CoPt2PdGe4 in Pm; DFT-PBEsol; unit cell volume 121.4 Å³; number of formula units Z 1; volume per atom 15.18 Å³
Na2MgCl4 in Cmmm; DFT (LDA); unit cell volume 309.9 Å³; number of formula units Z 2; volume per atom 22.13 Å³
CuAgSn in P63/mmc, hexagonal; vdW-DF3-opt2; unit cell volume 107.4 Å³; number of atoms in the cell 6
Hf4NiGaN2 in P-6m2; DFT-PBEsol; unit cell volume (8 atoms) 116.6 Å³
NaGdTi16Ge14O48 in R3, rhombohedral; r2SCAN+U+rVV10; unit cell volume (hexagonal axes) 3214 Å³; number of atoms in the cell 240; volume per atom 13.39 Å³
Sc2GaN3 in Cm; DFT-PBE; unit cell volume 313.0 Å³; number of formula units Z 4; volume per atom 13.04 Å³
InSn3C3N in Pm, monoclinic; SevenNet-0 (machine-learned potential); unit cell volume (Z = 1) 130.3 Å³
TaCu in R-3m, rhombohedral; EAM (force field); unit cell volume (hexagonal axes, Z = 3) 85.91 Å³
HfTi4N in C2/c, monoclinic; DFT (r2SCAN); unit cell volume (24 atoms) 379.4 Å³
MgHg2Zn2Se5 in I-4m2; DFT (LDA); unit cell volume 500.9 Å³; number of atoms in the cell 20
Mn4SSe3 in Amm2, orthorhombic; DFT-PBEsol (remark: not the ground state); unit cell volume (16 atoms) 376.2 Å³
Hf2WPt in Fm-3m, cubic; rMS-RPBEl; unit cell volume (Z = 4) 283.0 Å³
B2 IrAl in Pm-3m, cubic; DFT (r2SCAN); unit cell volume (2 atoms) 26.76 Å³
HfZrO4 in Cmmm, orthorhombic; DFT-PBEsol; unit cell volume (12 atoms) 150.4 Å³
ReNBr in P-6m2, hexagonal; DFT (LDA); unit cell volume (6 atoms) 81.46 Å³; volume per atom 13.58 Å³
Cs2Au2TiS4 in C222, orthorhombic; DFT-PBEsol; unit cell volume (18 atoms) 470.4 Å³; volume per atom 26.13 Å³
NaLiMg2Pd2H6 in P-3m1; revPBE; unit cell volume (12 atoms) 147.8 Å³; volume per atom 12.31 Å³
rutile SnO2; DFT (LDA); unit cell volume 70.33 Å³; number of atoms in the cell 6
SrCaAgN in Cmcm, orthorhombic; SevenNet-l3i5 (machine-learned potential); unit cell volume 371.2 Å³; number of atoms in the cell 16
ilmenite-type MgSiO3; DFT-PBE; unit cell volume (hexagonal axes) 271.9 Å³; number of formula units Z 6; volume per atom 9.065 Å³
Ni34Re3O40 in I4/mmm; r2SCAN+U; unit cell volume (154 atoms) 1485 Å³
MnInCrSe3 in Cmcm, orthorhombic; DFT (r2SCAN); unit cell volume 523.9 Å³; number of formula units Z 4; volume per atom 21.83 Å³
CsRb2Ag3AsP in R3m, rhombohedral; hybrid DFT (HSE06); unit cell volume (hexagonal axes) 742.6 Å³; number of atoms in the cell 24; volume per atom 30.94 Å³
SrAl2Si2 in P63/mmc, hexagonal; DFT (r2SCAN); unit cell volume 226.4 Å³; number of atoms in the cell 10; volume per atom 22.64 Å³
K2SiO3 in Cmcm, orthorhombic; DFT (r2SCAN); unit cell volume (24 atoms) 336.6 Å³
V2Co3Pt3 in Pmmm, orthorhombic; DFT (r2SCAN); unit cell volume (8 atoms) 104.9 Å³
PbO in C2/c, monoclinic; r2SCAN+rVV10; unit cell volume 1523 Å³; number of atoms in the cell 80; volume per atom 19.04 Å³
LaHfSe3 in C2/m, monoclinic; r2SCAN+rVV10; unit cell volume (20 atoms) 513.2 Å³; volume per atom 25.66 Å³
BaTiSi3O9 in P-6c2; DFT (r2SCAN); unit cell volume (28 atoms) 375.5 Å³; volume per atom 13.41 Å³
Zr3FeZn2 in P4/mmm, tetragonal; r2SCAN+rVV10; unit cell volume 105.6 Å³; number of atoms in the cell 6
MoSi2-type OsAl2; BLYP; unit cell volume 87.06 Å³; number of formula units Z 2
Mg5Pb in R32; DFT-PBE; unit cell volume (hexagonal axes) 432.3 Å³; number of atoms in the cell 18